DFT results

Formula  Symmetry  Case  Theory  Remark  Result
CaYSb  I4/mmm  -  r²SCAN+rVV10  -  B 52.5 GPa
ZrVCoSi2  I-4m2  -  PBEsol  -  atomic volume 14.3 Å³/atom
GaSn  Pmmn  -  r²SCAN  -  density of states at the Fermi level with spin-orbit coupling 0.41 per eV per atom
CaMg₆Al  Amm2  -  r²SCAN  -  density of states at the Fermi level 0.44 per eV per atom
MgCrAu₁₄  P4/mmm  -  r²SCAN  -  μ0M 0.18 T; DOS spin polarization at EF -1 %
Ta3V3Rh2  Pmm2  -  r²SCAN  -  atomic volume 15.3 Å³/atom
strontium hexahydroxocuprate(II)  P2₁/c  -  r²SCAN+U  -  magnetic moment per atom 0.00 μ_B/atom
Hf₃MoB₄  Pm  -  r²SCAN  -  unscreened Drude plasma energy 3.63 eV; minimum principal-axis bare plasma energy ħω_p,min 2.61 eV; energy of the lowest-lying plasmon 21.46 eV; total solar absorptance of an opaque surface 49 %; visible light transmission (VLT) through a 10 nm film 23 %; bandwidth of hyperbolic dispersion 0.00 eV
scandium tantalate  P2₁/c  -  r²SCAN  without LO-TO splitting  highest optical phonon frequency at Γ 866 cm⁻¹
Sr6N2Te3  I4/mmm  -  r²SCAN+rVV10  -  atomic volume 30.5 Å³/atom
YPt₂Al₂  P4/nmm  -  r²SCAN  -  interband ε2 at 0.5 eV 96; interband ε2 at 0.75 eV 55; interband ε2 at 1 eV 38; interband ε2 at 1.25 eV 28; interband ε2 at 1.5 eV 23; interband ε2 at 2 eV 13
In₂SnS  I4̄2d  electrons as charge carriers  r²SCAN+SOC  The undoped crystal's own electrons and holes change the coefficient by 10 μV/K or more up to 10¹⁸ per cm³ at 300 K, up to 10¹⁸ at 600 K and up to 10¹⁹ at 900 K, and the second set's often at heavier doping and lower temperature too. Those values hang on the gap, and on giving electrons and holes the same relaxation time. r2SCAN can close a real gap. HSE06 gives these bands a gap of 0.25 eV  thermopower at 600 K for a doping level of 1e+18 cm⁻³ -69 μV K⁻¹; thermopower at 600 K for a doping level of 1e+19 cm⁻³ -70 μV K⁻¹
BaPbO₃(001) covered by LaOF(100)  -  -  r²SCAN+rVV10 with HSE06 band edges  -  valence band offset of LaOF with respect to BaPbO₃ 0.31 eV; conduction band offset of LaOF with respect to BaPbO₃ 6.19 eV
NaBa₂Al₂H₁₁  I4/mmm  -  r²SCAN  -  hole effective mass in the ab plane 0.80 m₀; m*h,∥c 1.8 m₀
Ba₂Ti₅ReO₁₄  R3̄m  -  r²SCAN+U  -  density ρ 5.96 g/cm3; energy relative to the most stable decomposition products 75 meV atom⁻¹
MgPd₅Ag₄  P4/mmm  -  r²SCAN  -  density of states at the Fermi level 0.21 per eV per atom
HfVPt₂Se₈  P2/m  without spin polarization  HSE06+D3(BJ)  -  electronic density of states near the Fermi level (within about 0.4 eV) 0.200 states/eV per atom
BaYSe2F  P4/mmm  -  r²SCAN+rVV10  -  E_f -2.88 eV atom⁻¹
CaYAu₂  P4/mmm  -  r²SCAN  -  bandwidth of hyperbolic dispersion 0.00 eV; avg. Im ε_inter for λ from 800 to 2500 nm 14
BaPtTe  P6̄m2  -  r²SCAN+rVV10  -  B0 66 GPa
YMn₄Se₈  R3̄m  -  r²SCAN  -  local magnetic moment on Y 0.08 μB
ZrSnSe₂  R3̄m  -  r²SCAN+rVV10  -  interband ε2 at 0.5 eV 14; interband ε2 at 0.75 eV 17; interband ε2 at 1 eV 10; interband ε2 at 1.25 eV 12; interband ε2 at 1.5 eV 11; interband ε2 at 2 eV 13
BaCu₅As₃  Cmcm  -  r²SCAN  -  plasma frequency ωp 3.39 eV; RMS Fermi velocity 4.54 ×10⁵ m/s; ρ·λ 20.8 ×10⁻¹⁶ Ω m²; min. plasma freq. 2.20 eV; highest plasma frequency ωp in any direction 4.30 eV; resistivity scaling figure of merit ρλ for the best axis 13.2 ×10⁻¹⁶ Ω m²
V2IrPd5  Amm2  -  r²SCAN  -  atomic volume 14.3 Å³/atom
PtGeO₄  C2/m  electrons as charge carriers  HSE06+SOC  -  thermopower at 900 K for a doping level of 1e+18 cm⁻³ -652 μV K⁻¹; thermopower at 900 K for a doping level of 1e+19 cm⁻³ -455 μV K⁻¹; thermopower at 900 K for a doping level of 1e+20 cm⁻³ -267 μV K⁻¹; thermopower at 900 K for a doping level of 1e+21 cm⁻³ -138 μV K⁻¹
Mn₂Pd₄InSn  R3̄m  -  r²SCAN  metallic, and in good metals electrons carry most of the heat  ratio of bulk to shear moduli (K/G) 3.80; longitudinal wave velocity 4.37 km s⁻¹; vt 1.93 km s⁻¹; mean sound speed 2.18 km s⁻¹; Debye temperature θD 256 K; κph,min 0.71 W/m-K
V₀.₅Cr₀.₅Si₂  P6₂22  randomly mixed alloy  r²SCAN  -  mean nearest-neighbor V–Si bond distance 2.54 Å; mean nearest-neighbor Cr–Si bond distance 2.53 Å
YAgTe₂  R3̄m  -  r²SCAN+rVV10  -  hole effective mass in the ab plane 0.39 m₀; m*h,∥c 0.71 m₀
Ba₆HfO₈  Fm3̄m  -  r²SCAN+SOC  -  valence-band spin splitting Δv 0.00 meV; valence-band spin-splitting coefficient α 0.00 eV Å; spin splitting ΔCB 0.00 meV; spin-splitting coefficient αCB 0.00 eV Å
TaAsO  P21/c  -  SevenNet-0 (machine-learned potential)  -  atomic volume 15.8 Å³/atom
Ti₄Nb₂Al₃C₃  C2/c  -  r²SCAN  -  worst-axis resistivity scaling figure of merit ρ0 × λ 23.6 ×10⁻¹⁶ Ω m²
MgB12C2  Imma  N on C's site  HSE06  -  (+/0) charge transition level above the VBM 1.73 eV; donor ionization energy (+/0) 1.21 eV; acceptor ionization energy (0/−) 2.56 eV; (0/−) charge transition level below the CBM 0.38 eV